When Ag2Nb3 [I4/mmm] is calculated with r2SCAN, the formation energy relative to the convex hull is 112 meV per atom, the cohesive energy is 4.90 eV atom⁻¹, the DOS(EF) is 0.67 per eV per atom, the Sommerfeld parameter γ from the bare DOS at EF is 7.85 mJ/(mol K²) and the calculated density is 9.29 g/cm³.
We ran r2SCAN on C2Ge2NbTa3 [P3m1] and found that its formation energy relative to the convex hull is 18 meV per atom, its cohesive energy is 7.21 eV atom⁻¹, its DOS(EF) is 0.30 per eV per atom, its Sommerfeld parameter γ from the bare DOS at EF is 5.60 mJ/(mol K²), its calculated density is 11.77 g/cm³ and its ΔEf with SOC is -0.552 eV atom⁻¹.
When LaCoIn4 [Pmma] is calculated with r2SCAN, the formation energy relative to the convex hull is 75 meV per atom, the cohesive energy is 3.37 eV atom⁻¹, the DOS(EF) is 0.29 per eV per atom, the Sommerfeld parameter γ from the bare DOS at EF is 4.14 mJ/(mol K²) and the calculated density is 7.98 g/cm³.
When AlCrO6Rh [P42nm] is calculated with r2SCAN, the formation energy relative to the convex hull is 71 meV per atom, the cohesive energy is 5.20 eV atom⁻¹, the DOS(EF) is 0.26 per eV per atom, the Sommerfeld parameter γ from the bare DOS at EF is 5.49 mJ/(mol K²) and the calculated density is 5.36 g/cm³.
When Al5InTi6 [Immm] is calculated with r2SCAN, the formation energy relative to the convex hull is 5 meV per atom, the cohesive energy is 4.45 eV atom⁻¹, the DOS(EF) is 0.71 per eV per atom, the Sommerfeld parameter γ from the bare DOS at EF is 20.2 mJ/(mol K²) and the calculated density is 4.49 g/cm³.
We ran r2SCAN+rVV10 on Sb5SiY10 [Pmc21] and found that its formation energy relative to the convex hull is 5 meV per atom, its cohesive energy is 4.96 eV atom⁻¹, its DOS(EF) is 0.68 per eV per atom, its Sommerfeld parameter γ from the bare DOS at EF is 25.6 mJ/(mol K²), its calculated density is 5.78 g/cm³ and its ΔEf with SOC is -1.070 eV atom⁻¹.
We ran r2SCAN on YRh5As2 [Immm] and found that its formation energy relative to the convex hull is 35 meV per atom, its cohesive energy is 5.31 eV atom⁻¹, its DOS(EF) is 0.63 per eV per atom, its Sommerfeld parameter γ from the bare DOS at EF is 11.92 mJ/(mol K²) and its calculated density is 9.67 g/cm³.
When Ga2Rh [Pnma] is calculated with r2SCAN, the formation energy relative to the convex hull is 0.0 meV per atom, the cohesive energy is 4.28 eV atom⁻¹, the DOS(EF) is 0.18 per eV per atom, the Sommerfeld parameter γ from the bare DOS at EF is 1.26 mJ/(mol K²) and the calculated density is 9.00 g/cm³.
We ran r2SCAN on AgIr4La8 [C2/m] and found that its formation energy relative to the convex hull is 25 meV per atom, its cohesive energy is 5.47 eV atom⁻¹, its DOS(EF) is 0.73 per eV per atom, its Sommerfeld parameter γ from the bare DOS at EF is 22.4 mJ/(mol K²), its calculated density is 8.15 g/cm³ and its ΔEf with SOC is -0.620 eV atom⁻¹.
When Nb5RuTi2 [Pbam] is calculated with r2SCAN, the formation energy relative to the convex hull is 73 meV per atom, the cohesive energy is 6.12 eV atom⁻¹, the DOS(EF) is 1.20 per eV per atom, the Sommerfeld parameter γ from the bare DOS at EF is 22.64 mJ/(mol K²) and the calculated density is 8.06 g/cm³.
We ran r2SCAN on NbRhRuTa [I-4m2] and found that its formation energy relative to the convex hull is 99 meV per atom, its cohesive energy is 6.88 eV atom⁻¹, its DOS(EF) is 1.03 per eV per atom, its Sommerfeld parameter γ from the bare DOS at EF is 9.76 mJ/(mol K²), its calculated density is 12.62 g/cm³ and its ΔEf with SOC is -0.351 eV atom⁻¹.
When MgO8Ru2Tl [C2/m] is calculated with r2SCAN, the formation energy relative to the convex hull is 124 meV per atom, the cohesive energy is 4.45 eV atom⁻¹, the DOS(EF) is 0.30 per eV per atom, the Sommerfeld parameter γ from the bare DOS at EF is 8.6 mJ/(mol K²), the calculated density is 4.73 g/cm³ and the ΔEf with SOC is -1.172 eV atom⁻¹.
We ran r2SCAN on Ag2AlSc [P63/mmc] and found that its formation energy relative to the convex hull is 58 meV per atom, its cohesive energy is 3.61 eV atom⁻¹, its DOS(EF) is 0.55 per eV per atom, its Sommerfeld parameter γ from the bare DOS at EF is 5.24 mJ/(mol K²) and its calculated density is 6.43 g/cm³.
When Pt12In3Ge [P4/mmm] is calculated with r2SCAN, the formation energy relative to the convex hull is 25 meV per atom, the cohesive energy is 5.34 eV atom⁻¹, the DOS(EF) is 0.68 per eV per atom, the Sommerfeld parameter γ from the bare DOS at EF is 25.8 mJ/(mol K²), the calculated density is 17.98 g/cm³ and the ΔEf with SOC is -0.359 eV atom⁻¹.
We ran r2SCAN on C2TiV [R-3m] and found that its formation energy relative to the convex hull is 25 meV per atom, its cohesive energy is 6.91 eV atom⁻¹, its DOS(EF) is 0.40 per eV per atom, its Sommerfeld parameter γ from the bare DOS at EF is 3.72 mJ/(mol K²) and its calculated density is 5.39 g/cm³.
We ran r2SCAN+rVV10 on Sc4SnTe3 [I4/mmm] and found that its formation energy relative to the convex hull is 39 meV per atom, its cohesive energy is 4.67 eV atom⁻¹, its DOS(EF) is 0.50 per eV per atom, its Sommerfeld parameter γ from the bare DOS at EF is 9.44 mJ/(mol K²), its calculated density is 5.61 g/cm³ and its ΔEf with SOC is -1.190 eV atom⁻¹.